DFT results

formula & space group & system & theory & electronic heat capacity coefficient γ [mJ/(mol K²)] \\
\hline
MoMn2Al & P4/mmm & (110) surface, 8.3 Å film & PBEsol+DMFT & 48.92 \\
Co$_2$PtNi$_3$Al$_6$(100) & P2/m & 6.1 Å film & PBEsol+DMFT & 25.15 \\
distrontium cuprate (Sr$_2$CuO$_3$) & Immm & +3% biaxial strain in the (100) plane, other dimensions held & PBEsol+DMFT & 2.640 \\
Ni$_4$BC & P4/mmm & on the lattice of Ag4BC & PBEsol+DMFT & 12.060 \\